Computed values

According to r2SCAN+U, CoVO4 (Cmcm) has a highest phonon frequency of 1018 cm-1, a highest longitudinal phonon frequency at gamma of 1015 cm-1, a mean phonon frequency of 452 cm-1, a Debye temperature of the mean phonon frequency of 868 K, a widest phonon gap of 99 cm-1 and a zero point energy of 84.1 meV/atom.

According to r2SCAN, NaBa2AgO4 (P4/mmm) has a highest phonon frequency of 598 cm-1, a highest longitudinal phonon frequency at gamma of 596 cm-1, a mean phonon frequency of 245 cm-1, a Debye temperature of the mean phonon frequency of 471 K, a widest phonon gap of 48 cm-1 and a zero point energy of 45.6 meV/atom.

According to r2SCAN+rVV10, NiN2Se2 (C2/m) (remark: may be too low, without LO-TO splitting) has a highest phonon frequency of 2397 cm-1.

According to r2SCAN+U, MnBO3 (C2/c) has a highest phonon frequency of 1320 cm-1, a highest longitudinal phonon frequency at gamma of 1316 cm-1, a mean phonon frequency of 542 cm-1, a Debye temperature of the mean phonon frequency of 1040 K, a widest phonon gap of 244 cm-1 and a zero point energy of 100.8 meV/atom.